First-principles data

| Formula | Symmetry | Theory | Result |
|---|---|---|---|
| LuRh | Pm-3m | r2SCAN+rVV10 | conventional cell volume (2 atoms) 36.52 Å³ |
| CdV2O6 | Amm2 | GGA-PBEsol | conventional cell volume (18 atoms) 307.0 Å³ |
| Ba<sub>3</sub>PbRuO<sub>6</sub> | #167 | r²SCAN | conventional cell volume (hexagonal axes, Z = 6) 1117 Å³ |
| Ta2NiC2 | I4/mmm | r²SCAN | conventional cell volume 113.2 Å³; number of formula units Z 2 |
| YSc<sub>3</sub>InN<sub>5</sub> | #44 | HSE | conventional cell volume (Z = 2) 244.1 Å³ |
| ordered YCuGe<sub>0.5</sub>Sn<sub>0.5</sub> | #156 | GGA-PBEsol | conventional cell volume (6 atoms) 117.1 Å³ |
| HfNb<sub>3</sub>Pt<sub>4</sub>Si<sub>4</sub> | #6 | PET-OMat-S (machine-learned potential) | conventional cell volume (Z = 1) 187.1 Å³ |
| In<sub>2</sub>TeO | #166 | r²SCAN | conventional cell volume (hexagonal axes) 256.1 Å³; number of atoms in the cell 12; volume per atom 21.34 Å³ |
| Ag<sub>2</sub>Ga | #189 | r²SCAN | conventional cell volume 150.9 Å³; number of atoms in the cell 9 |
| Y<sub>2</sub>IrGa<sub>3</sub> | #8 | r²SCAN | conventional cell volume 236.6 Å³; number of atoms in the cell 12 |
| Li2TaNb5O16 | P1 | SevenNet-0 (machine-learned potential) | conventional cell volume (24 atoms) 290.0 Å³ |
| Sr<sub>2</sub>CuO<sub>2</sub>F<sub>2</sub> | #139 | r2SCAN+U | conventional cell volume 198.4 Å³; number of atoms in the cell 14; volume per atom 14.17 Å³ |